DFT results

Task: estimate the r2SCAN meta-GGA result for RuMn (R-3m) (remark: not the ground state; doubtful; without LO-TO splitting).
Answer: highest-frequency Γ mode without LO–TO splitting 262 cm⁻¹